Computed values

Ti2Fe3Pt4 (space group C2/m) by r²SCAN → states at the Fermi level 0.60 per eV per atom
Ta<sub>2</sub>SrSb<sub>2</sub>O<sub>11</sub> (space group Cm) by rSCAN (remark: doubtful: it includes the strain energy of another functional's geometry) → formation energy -2.38 eV/atom
Ru<sub>2</sub>USi<sub>2</sub> (space group I4/mmm) by rev-vdW-DF2 (remark: in its own antiferromagnetic order) → magnetic moment 0.00 μB/atom
Pm-3m Ba3SnO(100) on Pnma AlO2H(100) by r²SCAN+rVV10 → shortest distance across 1.01 Å, interface dipole 0.60 eV
ThAs<sub>8</sub>O<sub>18</sub> (space group C2/c) by r²SCAN → electrons per atom (filled shells, Th 6d) 1.3, band centre from the valence band top (filled shells, Th 6d) -3.74 eV, electrons per atom (filled shells, Th 5f) 0.6, band centre from the valence band top (filled shells, Th 5f) -2.27 eV, electrons per atom (filled shells, As 4s) 1.0, band centre from the valence band top (filled shells, As 4s) -7.41 eV
BaGaIrO6 (space group P312) by r²SCAN → distance to the next valence band of its spin 0.01 eV
Y2OS2 (space group P21/c), Cr on Y's site, site 4e at 0.36 0.55 0.25, in the growth that favours it most by r²SCAN with HSE06 band edges (remark: further charges may be stable) → formation energy with Fermi level at valence band top (charge +4) 0.46 eV, formation energy with Fermi level at valence band top (charge +3) 0.21 eV, formation energy with Fermi level at valence band top (charge +2) 0.38 eV, formation energy with Fermi level at valence band top (charge +1) 1.17 eV, formation energy with Fermi level at valence band top (charge 0) 1.81 eV, formation energy with Fermi level at valence band top (charge -1) 3.45 eV
cuprite (dicopper oxide), Zn-H pair (Zn<sub>Cu</sub>–H<sub>i</sub>) by HSE06 (remark: the host may rearrange around H_i(-1)) → binding energy (positive if they attract) (Fermi level at the conduction band's bottom) 0.61 eV
Bi2Cu2O2SeS (space group P4mm), holes by HSE06+SOC → Seebeck coefficient at 900 K (doping 1e+18 per cm³) 13 μV/K, Seebeck coefficient at 900 K (doping 1e+19 per cm³) 544 μV/K, Seebeck coefficient at 900 K (doping 1e+20 per cm³) 379 μV/K, Seebeck coefficient at 900 K (doping 1e+21 per cm³) 192 μV/K
trigonal SrMg<sub>2</sub>As<sub>2</sub>(0001)/tetragonal AlInP<sub>2</sub>(100) [zincblende (110)] heterojunction, coincidence cell 2 by r²SCAN+rVV10 with HSE06 band edges → valence offset (film less substrate) 0.228 eV, conduction offset (film less substrate) -0.101 eV
wurtzite magnesium telluride, +4.5% shear strain between [11-20] and [1-100] by r²SCAN+D3(BJ)-ATM → lowest optical phonon at the zone centre (negative if imaginary) 39.26 cm⁻¹, mean electronic relative permittivity 4.969, long-wavelength refractive index (mean over directions) 2.229
I-42d SiO2(001) on P-3m1 Pr2O2S(0001) by r²SCAN+rVV10 with HSE06 band edges (remark: 4f levels left out) → valence offset (film less substrate) -3.14 eV, conduction offset (film less substrate) 0.807 eV
RuTl<sub>2</sub>Br<sub>2</sub>F<sub>4</sub> (space group P-1) by r²SCAN shifted to the HSE06 gap → refractive index at long wavelengths 2.02, electronic permittivity 4.09, refractive index at 589 nm 1.89, birefringence at long wavelengths 0.235, birefringence at 589 nm 0.654, onset of direct absorption at 1 per μm 1.74 eV
L12-ordered PtFe<sub>3</sub>, Fe-site Ge (GeFe), 1 in 24 by LDA (remark: doubtful: the cells may differ in a second way, such as a distortion that only some of them made, so their differences needn't come from the stated change) → density of states within about 0.4 eV of the Fermi level 1.172 states/eV per atom, spin polarisation near the Fermi level -40.00 %, net spin moment of the cell 62.72 μB, largest spin moment on one atom 2.599 μB
SnIn<sub>2</sub>CaO<sub>6</sub> (space group R3) by r²SCAN → formation energy -2.14 eV/atom
PdIr<sub>3</sub>Ge<sub>4</sub> (space group Pm) by r²SCAN → mean interband ε2 from 800 to 2500 nm 14
PtPdFe<sub>2</sub> (space group Cmmm) by r²SCAN → elastic constant (C44) 100 GPa, elastic constant (C55) 41.7 GPa, elastic constant (C66) 102 GPa
M'-yttrium tantalate(11-1) surface by r²SCAN → surface energy 0.97 J/m2
Co<sub>3</sub>Cr<sub>2</sub>Mn (space group C2/m) by PBEsol → lowest optical phonon at the zone centre (negative if imaginary) 179.2 cm⁻¹
Y2FeB10 (space group Pbam) by r²SCAN → bulk modulus 187 GPa
alpha-sodium monouranate by r²SCAN+SOC → undoped conductivity over relaxation time (900 K) 9.6e-05 ×10¹⁸ per Ω m s
Sc10Sn4N3 (space group I4/mmm) by r²SCAN → mean Bader basin volume (Sc) 11.8 Å³, mean Bader basin volume (Sn) 39.5 Å³, mean Bader basin volume (N) 14.5 Å³
ZrAg<sub>4</sub>Se<sub>4</sub> (space group I-42m), electron transport by HSE06+SOC → Seebeck coefficient at 900 K (doping 1e+18 per cm³) -506 μV/K, Seebeck coefficient at 900 K (doping 1e+19 per cm³) -311 μV/K, Seebeck coefficient at 900 K (doping 1e+20 per cm³) -136 μV/K
Ca2GaGeP (space group P21/m) by HSE06+SOC → undoped conductivity over relaxation time (300 K) 0.0046 ×10¹⁸ per Ω m s, undoped conductivity over relaxation time (600 K) 0.33 ×10¹⁸ per Ω m s, undoped conductivity over relaxation time (900 K) 1.6 ×10¹⁸ per Ω m s
Au<sub>5</sub>Nb (space group Cmmm) by MACE-MPA-0 (machine-learned potential) (remark: doubtful: it relaxed to a cell whose proportions differ from the given one's by over 8%) → lowest optical phonon at the zone centre (negative if imaginary) 52.50 cm⁻¹
ordered GaSe<sub>0.5</sub>S<sub>0.5</sub> (space group Cm), -1% uniaxial strain along [100] by rev-vdW-DF2 (remark: doubtful: it relaxed to a cell whose proportions differ from the given one's by over 8%) → volume 23.3 Å³/atom
Ba<sub>2</sub>FeB<sub>2</sub>O<sub>6</sub> (space group P-1), at 600 K by r²SCAN+U → frequency below which heat is carried in 100 nm grains (50%) 61 cm-1, frequency below which heat is carried in 100 nm grains (90%) 334 cm-1
InSbSe (space group Pm) by a photodiode's simulation (drift-diffusion, with HSE06's gap and carriers and r²SCAN+rVV10's spectrum) → bandwidth-efficiency product 0.00 GHz, quantum efficiency at 980 nm 0.00 %
zinc selenite (ZnSeO<sub>3</sub>) (space group P2<sub>1</sub>/c) by r²SCAN → rms displacement at 298 K (Zn, a) 0.112 Å, rms displacement at 298 K (Zn, b) 0.106 Å, rms displacement at 298 K (Zn, c) 0.104 Å, rms displacement at 298 K (Se, a) 0.093 Å, rms displacement at 298 K (Se, b) 0.102 Å, rms displacement at 298 K (Se, c) 0.105 Å
InMnBiO<sub>6</sub> (space group P-31c) by r²SCAN+U and HSE06 → strongest infrared line 473 cm-1, strongest infrared line's intensity 2782 km/mol, total infrared intensity 7701 km/mol, highest polar longitudinal frequency 677 cm-1
Y<sub>5</sub>Sb<sub>4</sub> (space group P6<sub>3</sub>/mcm) by r²SCAN+rVV10 → net spin moment (with spin-orbit coupling) 1.93 μB per formula unit
trisodium vanadate (Na<sub>3</sub>VO<sub>4</sub>) (space group Pmn2<sub>1</sub>), (230)-oriented surface by r²SCAN → surface energy 0.43 J/m2